- CsDyBeTe3 (Cmcm): full matrix elements in PBEsol, on HSE06's bands μ_h from full matrix elements 32 cm2/V·s
- boron nitride (#194), carriers: holes: full matrix elements in PBEsol, on HSE06's bands μ_h from full matrix elements 100 cm2/V·s